r2SCAN+rVV10 predicts that YZnInS₄ (Imma) has a total magnetic moment per formula unit of 0.00 μB.

r2SCAN gives CoAg₂Cu (P6̄m2) (remark: another spin order may be lower) a total spin moment of 2.01 μB/formula unit.

PBEsol predicts that Fe₃Al₂Ga (P3̄m1) (remark: another spin order may be lower) has a magnetic moment of 2.04 μB/formula unit.

r2SCAN predicts that Ba2Fe2OTe2F2 (I4/mmm) has a magnetic moment per formula unit of 0.00 μB.